HfZrMoPd (P4mm, #99)
functional: r2SCAN
E$_{hull}$: 1 meV atom⁻¹
atomisation energy per atom: 5.88 eV atom⁻¹
DOS at the Fermi level: 0.63 per eV per atom
bare Sommerfeld coefficient: 5.92 mJ/(mol K²)
density: 10.71 g/cm³
heat of formation with spin-orbit effects included: -0.430 eV atom⁻¹

Nb$_{2}$Ni$_{9}$Zn (P4/mmm, #123)
functional: r2SCAN
E$_{hull}$: 14 meV atom⁻¹
atomisation energy per atom: 4.92 eV atom⁻¹
DOS at the Fermi level: 0.18 per eV per atom
bare Sommerfeld coefficient: 4.9 mJ/(mol K²)
density: 9.23 g/cm³

Cs$_{2}$Cd$_{3}$ScF$_{12}$ (R$\bar{3}$m, #166)
functional: r2SCAN
E$_{hull}$: 41 meV atom⁻¹
atomisation energy per atom: 3.92 eV atom⁻¹
DOS at the Fermi level: 0.12 per eV per atom
bare Sommerfeld coefficient: 4.9 mJ/(mol K²)
density: 4.23 g/cm³

Ni$_{5}$Al$_{3}$ co-doped with Cu (5 of 15 Ni sites) and Sb (4 of 9 Al sites)
functional: r2SCAN
remark: it fails the test of stability
relative formation volume: -15.1 %
enthalpy of formation from the elements: -0.208 eV/atom
energy relative to the lowest-energy decomposition products: 0.17 eV/atom

Tb$_{2}$Ni$_{2}$Sn (Immm, #71)
functional: r2SCAN
remark: 4f levels left out
E$_{hull}$: 12 meV atom⁻¹
DOS at the Fermi level: 0.63 per eV per atom
bare Sommerfeld coefficient: 7.45 mJ/(mol K²)
density: 9.29 g/cm³
heat of formation with spin-orbit effects included: -0.603 eV atom⁻¹

Cu$_{2}$NiS$_{3}$ (Cc, #9)
functional: r2SCAN
E$_{hull}$: 22 meV atom⁻¹
atomisation energy per atom: 3.89 eV atom⁻¹
DOS at the Fermi level: 0.63 per eV per atom
bare Sommerfeld coefficient: 8.94 mJ/(mol K²)
density: 4.61 g/cm³

Ba$_{2}$SrIn$_{2}$Sb$_{4}$ (C2/m, #12)
functional: r²SCAN+rVV10
E$_{hull}$: 10 meV atom⁻¹
atomisation energy per atom: 3.46 eV atom⁻¹
DOS at the Fermi level: 0.09 per eV per atom
bare Sommerfeld coefficient: 1.98 mJ/(mol K²)
density: 5.67 g/cm³
heat of formation with spin-orbit effects included: -0.922 eV atom⁻¹

Nb2Ir2Au (P4/mbm)
functional: r2SCAN
E$_{hull}$: 44 meV atom⁻¹
atomisation energy per atom: 6.55 eV atom⁻¹
DOS at the Fermi level: 0.63 per eV per atom
bare Sommerfeld coefficient: 7.45 mJ/(mol K²)
density: 15.09 g/cm³
heat of formation with spin-orbit effects included: -0.441 eV atom⁻¹

ScRhCu$_{2}$ (P4/mmm, #123)
functional: r2SCAN
E$_{hull}$: 60 meV atom⁻¹
atomisation energy per atom: 4.79 eV atom⁻¹
DOS at the Fermi level: 0.17 per eV per atom
bare Sommerfeld coefficient: 1.60 mJ/(mol K²)
density: 8.19 g/cm³

CaLaY$_{2}$In$_{4}$ (R$\bar{3}$m, #166)
functional: r2SCAN
E$_{hull}$: 30 meV atom⁻¹
atomisation energy per atom: 3.58 eV atom⁻¹
DOS at the Fermi level: 0.47 per eV per atom
bare Sommerfeld coefficient: 8.96 mJ/(mol K²)
density: 6.02 g/cm³

HfTi$_{4}$As$_{3}$ (Pnma, #62)
functional: r²SCAN, quasi-harmonic to first order, at constant pressure, with the electrons' part, if any
r2SCAN isobaric heat capacity at 300 K: 192.0 J/(mol K)

CaMg$_{4}$Sn$_{3}$ (P4/mmm, #123)
functional: r2SCAN
E$_{hull}$: 47 meV atom⁻¹
atomisation energy per atom: 2.69 eV atom⁻¹
DOS at the Fermi level: 0.17 per eV per atom
bare Sommerfeld coefficient: 3.12 mJ/(mol K²)
density: 3.86 g/cm³
heat of formation with spin-orbit effects included: -0.349 eV atom⁻¹